Task: estimate the r2SCAN+U+rVV10 result for ungemachite (K3Na8Fe(NO3)2(SO4)6·6H2O).
Answer: conventional cell volume (hexagonal axes) 2472 Å³, number of atoms in the cell 204 and volume per atom 12.12 Å³

Q: What does HSE06 give for MoRh2 in No. 63?
A: The conventional cell volume (12 atoms) is 167.0 Å³.

Task: estimate the PBEsol result for Cd4ZnS3Se2 in Imm2.
Answer: conventional cell volume 494.3 Å³ and number of formula units Z 2

Q: What does SevenNet-l3i5+D3(BJ) (machine-learned potential) give for Sb2SeTe2 in No. 12?
A: The conventional cell volume (Z = 6) is 890.7 Å³.

Q: What does r2SCAN give for Ti4InAlN2 in No. 164?
A: The conventional cell volume is 218.9 Å³ and the number of formula units Z is 2.

Task: estimate the SevenNet-0 (machine-learned potential) result for RuCu5Pd3 in No. 44.
Answer: conventional cell volume 241.0 Å³ and number of atoms in the cell 18

Task: estimate the N12 result for TaAsP in No. 8.
Answer: conventional cell volume (Z = 4) 192.4 Å³ and volume per atom 16.03 Å³

Task: estimate the r2SCAN result for ScGa2 in Fd-3m.
Answer: conventional cell volume (24 atoms) 413.3 Å³ and volume per atom 17.22 Å³

Q: What does r2SCAN give for CoZn3 in No. 139?
A: The conventional cell volume (16 atoms) is 202.2 Å³ and the volume per atom is 12.64 Å³.

Task: estimate the LDA result for Ba2Nb2O7 in C2/m.
Answer: conventional cell volume (Z = 2) 425.8 Å³

Q: What does PET-OMAD-S (machine-learned potential) give for ordered Ta0.5Nb0.5TiAl2 in No. 139?
A: The conventional cell volume (48 atoms) is 772.2 Å³ and the volume per atom is 16.09 Å³.

Task: estimate the r2SCAN result for ordered KInAs0.75P0.25 in No. 1.
Answer: conventional cell volume 368.0 Å³ and number of atoms in the cell 12